| compound | space group | functional | result |
|---|---|---|---|
| VPO₄·H₂O | C2/c | r2SCAN+U | average spin moment per V atom including induced moments 2 μB |
| Zr(0001) on KBr(110) (rock salt structure) | - | r2SCAN+rVV10 with HSE06 band edges | n-type SBH 0.84 eV |